First-principles data

Within r2SCAN+rVV10, Zr3Se4 (space group P63/m) is found to have an absorption of a small sphere in water (400 to 700 nm) of 19 μm²/μm³ and an absorption of a small sphere in water (700 to 1350 nm) of 12 μm²/μm³.